ScRuRh2B in P4/mmm by r²SCAN -> interband imaginary permittivity ε″ at 3 eV 24, interband imaginary permittivity ε″ at 5 eV 10
ordered HfPdCuIn₀.₅Ga₀.₅ in P-4m2 by r²SCAN -> interband imaginary permittivity ε″ at 0.5 eV 14, interband imaginary permittivity ε″ at 0.75 eV 19, interband imaginary permittivity ε″ at 1 eV 26, interband imaginary permittivity ε″ at 1.25 eV 30, interband imaginary permittivity ε″ at 1.5 eV 26, interband imaginary permittivity ε″ at 2 eV 15
Ag₂SbPS₄ in Cm by r²SCAN -> 46 component of the elastic stiffness tensor in Voigt notation -1.6 GPa
ordered MnCo₂Ga₀.₇₅Al₀.₂₅ in R-3m by r²SCAN -> average Bader volume of Mn 10.5 Å3, average Bader volume of Co 12.9 Å3, average Bader volume of Ga 11.8 Å3, average Bader volume of Al 5.6 Å3
Ta₂MnVPt₄ in Cmmm by r²SCAN -> density of states within about 0.4 eV of the Fermi energy 0.653 states/eV per atom, spin polarization P close to the Fermi level -14.05 %, Γ-point frequency of the computational cell's topmost phonon branch 260.1 cm⁻¹, max. atomic spin moment m_s 3.509 μ_B, TaMnPt₂–TaVPt₂ mixing energy (I4/mmm endmembers as reference) 17.29 meV/atom
Sc₅Ge₃ in P6₃/mcm, gold at the scandium position (8-fold site), on 1 of 20 sublattice sites by PET-OMat-S (machine-learned potential) -> substitution energy 1.38 eV
Mg₄Ga₂Bi in I-4m2 by r²SCAN -> Fermi-level DOS including spin-orbit effects 0.23 per eV per atom
MnRu₅Al₄ in P4/mmm by r²SCAN -> shear modulus of elasticity 123 GPa, Young's modulus E 311 GPa, lateral contraction ratio ν 0.26, volumetric mass density 8.37 g/cm3, inverse volume compressibility 218 GPa, universal anisotropy index A^U 0.17
Li₂LaInO₄ in I-42m by r²SCAN -> formation energy relative to the convex hull 49 meV/atom, crystal binding energy relative to isolated atoms 5.05 eV/atom, volumetric mass density 5.50 g/cm3
TiSi₃C₄ in Amm2, vanadium at the titanium position, on 1 of 6 sublattice sites by r2SCAN+D3(BJ)-ATM -> calculated widest band gap in the vicinity of the Fermi level 1.368 eV, calculated E_LUMO − E_HOMO 0.083 eV
Cs₂LiAlP₂ in Ibam by r2SCAN+rVV10 -> formation energy relative to the convex hull 0.0 meV/atom, crystal binding energy relative to isolated atoms 3.12 eV/atom, volumetric mass density 3.77 g/cm3
F-43m ScPdSb(110) on Amm2 KNbO3(010) by r2SCAN+rVV10 -> work of separation (WoS) 1.53 J m⁻², d_min (film–substrate) 1.96 Å, interfacial dipole 0.11 eV
BaAu₂SiS₄ in I222, at 300 kelvin by r2SCAN+rVV10 -> frequency at 50% cumulative lattice thermal conductivity for 100 nm grains 37 cm⁻¹, frequency at 90% cumulative lattice thermal conductivity for 100 nm grains 79 cm⁻¹
Ga2O3 in Pnma, +0.75% uniaxial strain along [100] by r2SCAN+D3(BJ) -> m_e* 0.27 m_e [expt.: unstrained Ga2O3 (β, C2/m): electron mass 0.28 m_e]
ZnO-WO₃-MgO-Ga₂O₃ glass (molar ratio 68.4:18.7:9.3:3.6) by r²SCAN (remark: a learned potential made the glass) -> static k value 12.4
Na₂GeSeTe in P2₁/m by LDA -> calculated bandgap energy 0.75 eV